When Ca2AlGaN2 in P4mm, #99 is calculated with SevenNet-0 (machine-learned potential) (remark: without LO-TO splitting), the top zone-centre optical mode is 638 cm^-1. When ScNi6P4 in P-6m2, #187 is calculated with r²SCAN, the scandium 3d occupation number per atom is 2.1, the occupied Sc 3d band centre relative to EF is -3.26 eV, the nickel 3d occupation number per atom is 8.8, the occupied Ni 3d band centre relative to EF is -2.79 eV, the phosphorus 3p occupation number per atom is 3.8 and the occupied P 3p band centre relative to EF is -5.58 eV. We ran r²SCAN on Sc5Cr2C7 in Cmmm, #65 and found that its net magnetization is 0.00 Bohr magnetons per atom. When YPdIn2(170) in Cmcm, #63 is calculated with r²SCAN, the WF is 3.60 eV. When monoclinic AgSbS2 in C2/c, #15 is calculated with r²SCAN, the electron mass parallel to the b-axis is 0.49 mₑ, the effective electron mass in the c direction is 0.56 mₑ and the effective electron mass along a* is 2.6 mₑ. When LiBa2ReN4 in P21/m, #11 is calculated with r²SCAN, the elastic stiffness C44 is 38.8 GPa, the elastic stiffness C55 is 24.1 GPa, the elastic stiffness C66 is 25.4 GPa, the elastic stiffness C15 is 4.1 GPa, the elastic stiffness C25 is 4.7 GPa and the elastic stiffness C35 is 16.0 GPa. When NdP5 in P21/m (at 300 K) is calculated with r²SCAN, the 50% quantile of the κL-weighted phonon frequency distribution is 53 cm^-1 and the 90% quantile of the κL-weighted phonon frequency distribution is 133 cm^-1. When Ti5Rh6Zn in Immm is calculated with r²SCAN, the CIE L* is 75, the CIE a* is 0.00, the b* is -4 and the CIELAB chroma is 4.